Task: estimate the r²SCAN result for CdSiO₃ (space group Ibam).
Answer: mass per unit volume 4.688 g/cm^3, mean nearest-neighbour distance 1.735 Å, a 9.498 Å, cell parameter along the b axis 9.850 Å, c 5.709 Å and average distance from the Cd site to its 4 nearest neighbors 2.171 Å
Experiment gives CdSiO3 (phase not stated) a density of 4.928 g/cm³.